Computed values

Task: estimate the r2SCAN result for NiTi4S8 (R-3m, #166).
Answer: partial DOS of Ni 3d states at E_F per eV and Ni atom 1.13, partial DOS of Ti 3d states at E_F per eV and Ti atom 1.00 and partial DOS of S 3p states at E_F per eV and S atom 0.076

Task: estimate the r2SCAN result for WC-type ZrS (P-6m2).
Answer: partial DOS of Zr 4d states at E_F per eV and Zr atom 0.13 and partial DOS of S 3p states at E_F per eV and S atom 0.002

Q: What does r2SCAN give for Sc2Rh5B4 (Fmmm, #69)?
A: The partial DOS of Sc 3d states at E_F per eV and Sc atom is 0.83, the partial DOS of Rh 4d states at E_F per eV and Rh atom is 0.21 and the partial DOS of B 2p states at E_F per eV and B atom is 0.14.

Task: estimate the r2SCAN result for Pr2Sc3Si4 (Pnma).
Answer: partial DOS of Pr 5d states at E_F per eV and Pr atom 1.06, partial DOS of Sc 3d states at E_F per eV and Sc atom 1.22 and partial DOS of Si 3p states at E_F per eV and Si atom 0.20

Q: What does r2SCAN give for MgPtSn2 (Cmcm, #63)?
A: The partial DOS of Pt 5d states at E_F per eV and Pt atom is 0.23, the partial DOS of Sn 5s states at E_F per eV and Sn atom is 0.14 and the partial DOS of Sn 5p states at E_F per eV and Sn atom is 0.22.

Task: estimate the r2SCAN result for Ca4Ni4Ge3 (Cmcm, #63).
Answer: partial DOS of Ca 3d states at E_F per eV and Ca atom 0.22, partial DOS of Ni 3d states at E_F per eV and Ni atom 0.51, partial DOS of Ge 4s states at E_F per eV and Ge atom 0.022 and partial DOS of Ge 4p states at E_F per eV and Ge atom 0.38

Q: What does r2SCAN give for Ba2Sr3Ga4 (P21/c, #14)?
A: The partial DOS of Ba 5d states at E_F per eV and Ba atom is 0.71, the partial DOS of Sr 4d states at E_F per eV and Sr atom is 0.45, the partial DOS of Ga 4s states at E_F per eV and Ga atom is 0.007 and the partial DOS of Ga 4p states at E_F per eV and Ga atom is 0.62.

Q: What does r2SCAN give for Cr2AgAu9 (P4/mmm, #123)?
A: The partial DOS of Cr 3d states at E_F per eV and Cr atom is 0.25, the partial DOS of Ag 4d states at E_F per eV and Ag atom is 0.022 and the partial DOS of Au 5d states at E_F per eV and Au atom is 0.092.

Q: What does r2SCAN give for InGaSn4 (Immm, #71)?
A: The partial DOS of In 5s states at E_F per eV and In atom is 0.12, the partial DOS of In 5p states at E_F per eV and In atom is 0.25, the partial DOS of Ga 4s states at E_F per eV and Ga atom is 0.091, the partial DOS of Ga 4p states at E_F per eV and Ga atom is 0.31, the partial DOS of Sn 5s states at E_F per eV and Sn atom is 0.076 and the partial DOS of Sn 5p states at E_F per eV and Sn atom is 0.36.

Q: What does r2SCAN give for Mg3HfPt4 (Pmma, #51)?
A: The partial DOS of Hf 5d states at E_F per eV and Hf atom is 0.51 and the partial DOS of Pt 5d states at E_F per eV and Pt atom is 0.12.

Task: estimate the r2SCAN result for Ca2AgAl (P4/mmm, #123).
Answer: partial DOS of Ca 3d states at E_F per eV and Ca atom 0.52, partial DOS of Ag 4d states at E_F per eV and Ag atom 0.037 and partial DOS of Al 3p states at E_F per eV and Al atom 0.72

Q: What does r2SCAN give for Ag2Ga3 (P-3m1, #164)?
A: The partial DOS of Ag 4d states at E_F per eV and Ag atom is 0.077, the partial DOS of Ga 4s states at E_F per eV and Ga atom is 0.13 and the partial DOS of Ga 4p states at E_F per eV and Ga atom is 0.33.

Task: estimate the r2SCAN result for LaSc2In3 (P4/mmm, #123).
Answer: partial DOS of La 5d states at E_F per eV and La atom 0.83, partial DOS of La 4f states at E_F per eV and La atom 0.14, partial DOS of Sc 3d states at E_F per eV and Sc atom 0.81, partial DOS of In 5s states at E_F per eV and In atom 0.044 and partial DOS of In 5p states at E_F per eV and In atom 0.23

Q: What does r2SCAN+rVV10 give for CaSnSe2 (P4/mmm)?
A: The partial DOS of Ca 3d states at E_F per eV and Ca atom is 0.00, the partial DOS of Sn 5s states at E_F per eV and Sn atom is 0.001, the partial DOS of Sn 5p states at E_F per eV and Sn atom is 0.006 and the partial DOS of Se 4p states at E_F per eV and Se atom is 0.001.

Q: What does r2SCAN give for Sc6Ni2Pt (Immm, #71)?
A: The partial DOS of Sc 3d states at E_F per eV and Sc atom is 0.96, the partial DOS of Ni 3d states at E_F per eV and Ni atom is 0.35 and the partial DOS of Pt 5d states at E_F per eV and Pt atom is 0.13.

Q: What does r2SCAN give for CoPtSn4 (R-3m, #166)?
A: The partial DOS of Co 3d states at E_F per eV and Co atom is 0.36, the partial DOS of Pt 5d states at E_F per eV and Pt atom is 0.091, the partial DOS of Sn 5s states at E_F per eV and Sn atom is 0.046 and the partial DOS of Sn 5p states at E_F per eV and Sn atom is 0.18.

Q: What does r2SCAN give for FePd4Cu5 (P4/mmm, #123)?
A: The partial DOS of Fe 3d states at E_F per eV and Fe atom is 0.97, the partial DOS of Pd 4d states at E_F per eV and Pd atom is 0.21 and the partial DOS of Cu 3d states at E_F per eV and Cu atom is 0.16.

Q: What does r2SCAN give for BaMgRuGa2 (P4/mmm)?
A: The partial DOS of Ba 5d states at E_F per eV and Ba atom is 0.62, the partial DOS of Ru 4d states at E_F per eV and Ru atom is 0.25, the partial DOS of Ga 4s states at E_F per eV and Ga atom is 0.006 and the partial DOS of Ga 4p states at E_F per eV and Ga atom is 0.21.

Task: estimate the r2SCAN result for Y3MgRh4 (R-3m, #166).
Answer: partial DOS of Y 4d states at E_F per eV and Y atom 0.35 and partial DOS of Rh 4d states at E_F per eV and Rh atom 0.21

Q: What does r2SCAN give for Y6Mg23Sn (Fm-3m, #225)?
A: The partial DOS of Y 4d states at E_F per eV and Y atom is 1.26, the partial DOS of Sn 5s states at E_F per eV and Sn atom is 0.015 and the partial DOS of Sn 5p states at E_F per eV and Sn atom is 0.14.

Task: estimate the r2SCAN result for Sc4PdCuGa2 (R-3m, #166).
Answer: partial DOS of Sc 3d states at E_F per eV and Sc atom 0.59, partial DOS of Pd 4d states at E_F per eV and Pd atom 0.28, partial DOS of Cu 3d states at E_F per eV and Cu atom 0.13, partial DOS of Ga 4s states at E_F per eV and Ga atom 0.017 and partial DOS of Ga 4p states at E_F per eV and Ga atom 0.38

Q: What does r2SCAN give for Ba3In2Si4 (C2/m, #12)?
A: The partial DOS of Ba 5d states at E_F per eV and Ba atom is 0.15, the partial DOS of In 5s states at E_F per eV and In atom is 0.013, the partial DOS of In 5p states at E_F per eV and In atom is 0.032 and the partial DOS of Si 3p states at E_F per eV and Si atom is 0.23.

Q: What does r2SCAN give for CaMnB4 (Cmmm, #65)?
A: The partial DOS of Ca 3d states at E_F per eV and Ca atom is 0.097, the partial DOS of Mn 3d states at E_F per eV and Mn atom is 0.42 and the partial DOS of B 2p states at E_F per eV and B atom is 0.043.

Q: What does r2SCAN give for Sc6IrIn5 (Immm)?
A: The partial DOS of Sc 3d states at E_F per eV and Sc atom is 0.92, the partial DOS of Ir 5d states at E_F per eV and Ir atom is 0.25, the partial DOS of In 5s states at E_F per eV and In atom is 0.021 and the partial DOS of In 5p states at E_F per eV and In atom is 0.26.